Calculated properties

compound; symmetry; system; theory; remark; result; measured
Ca1 Mg1 Se4 Zn2; Amm2; -; r²SCAN; doubtful; harmonic average of the effective mass of holes over crystal directions 1.671 m_e; -
Pt8 Rh2 Sn1; C2/m; recoil-free γ-ray resonance absorption by tin-119; r²SCAN; -; "δ(Sn) relative to CaSnO₃ or SnO₂ 1.10 mm/s; quadrupole splitting ΔEQ of Sn -0.12 mm/s; electric field gradient (EFG) Vzz at tin nuclei 1.35 ×10²¹ V/m²; (Vxx − Vyy)/Vzz at the Sn site 0.72"; -
Si; Imma; -; r2SCAN shifted to the HSE06 gap; -; "index of refraction for a-polarized light (589 nm) 3.87; RI at 589 nm (along b) 4.05; refractive index along the c axis at 589 nm 3.90"; Si (Fd-3m): refractive index = 3.49 (median index), refractive index = 3.42 (at 4000 nm)
C₂₀H₁₄CdO₁₀; P-1; -; r2SCAN+rVV10; -; "per-atom electron population of the occupied Cd(4d) states 10; centre of gravity of the occupied Cd 4d states with respect to the top of the valence band -6.00 eV; per-atom electron population of the occupied H(1s) states 0.6; centre of gravity of the occupied H 1s states with respect to the top of the valence band -5.81 eV; per-atom electron population of the occupied C(2p) states 2.6; centre of gravity of the occupied C 2p states with respect to the top of the valence band -4.93 eV"; -